Simulation summary

crystal & symmetry & system & theory & result \\
\hline
monoclinic lanthanum cobalt chromium oxide La2CoCrO6 & P21/c & temperature: 600 K & r²SCAN+U & frequency at 50% cumulative lattice thermal conductivity 62 cm-1; frequency at 90% cumulative lattice thermal conductivity 292 cm-1 \\
tetragonal intermetallic Sc2PtGa2 & P4/mbm & - & r2SCAN & average atomic basin volume of scandium from Bader analysis 11.5 Å³; average atomic basin volume of platinum from Bader analysis 27.4 Å³; average atomic basin volume of gallium from Bader analysis 19.3 Å³ \\
cubic lithium (Li) & Fm-3m & (100) facet & RPBE & RPBE adsorption energy of H -0.57 eV; *OH adsorption energy ΔE from RPBE -2.06 eV; E_ads(H) − E_ads(OH) (RPBE) 1.49 eV \\
monoclinic cesium rubidium zirconium telluride CsRbZrTe3 & P21/c & - & r²SCAN, from the elastic constants & v_L (polycrystal) 2.32 km s⁻¹; transverse elastic wave velocity v_t of the polycrystalline material 1.17 km s⁻¹; Debye temperature (T_D) derived from the elastic tensor 105 K \\